DFT results

MgCoMn2 (F-43m, cubic)
functional: PBEsol
remark: doubtful; another spin order may be lower
magnetic moment: 1.03 μB per formula unit